Calculated properties

- TiZn2Sr2N4 in #164: r²SCAN cell volume (Z = 1) 124.0 Å³
- ordered In0.25Al0.75N in #156: r²SCAN cell volume (8 atoms) 93.09 Å³
- Ga4As2PBi in #111: HSEsol cell volume 188.3 Å³, number of atoms in the cell 8
- ordered Rb0.5K0.5F in #166: PBEsol cell volume (hexagonal axes, 12 atoms) 242.8 Å³
- Ti2AlN in P63/mmc: PET-OMat-S (machine-learned potential) cell volume (Z = 2) 106.1 Å³
- Nb2MoO6 in P42/mnm: PET-OMat-S (machine-learned potential) (remark: doubtful: it relaxed to a cell whose proportions differ from the given one's by over 8%) cell volume 224.6 Å³, number of formula units Z 2
- GeSi2 in #10: GFN1-xTB (tight binding) cell volume 272.5 Å³, number of formula units Z 4
- ordered Al0.75In0.25As in #215: r²SCAN cell volume (8 atoms) 193.0 Å³
- SnPdSc in #216: r²SCAN+rVV10 cell volume 256.8 Å³, number of atoms in the cell 12, volume per atom 21.40 Å³
- MgLi2GeTe4 in #82: PET-MAD-S 1.6 (machine-learned potential) cell volume 499.7 Å³, number of formula units Z 2, volume per atom 31.23 Å³
- GdAgCs2Cl6 in #225: r²SCAN cell volume (Z = 4) 1252 Å³, volume per atom 31.29 Å³
- SnFrAs in #186: PET-MAD-S 1.6+D3(BJ) (machine-learned potential) cell volume 219.9 Å³, number of formula units Z 2
- WVSe4 in #187: PBE+D3(BJ) cell volume (Z = 1) 117.6 Å³
- Cs2HoLuS4 in P-3m1: r²SCAN+rVV10 cell volume (Z = 1) 221.6 Å³
- NdCd3 in #225: HSE12 (remark: not the ground state) cell volume 408.4 Å³, number of formula units Z 4
- UBa2Rb2S6 in #12: r²SCAN+rVV10 cell volume (Z = 2) 744.5 Å³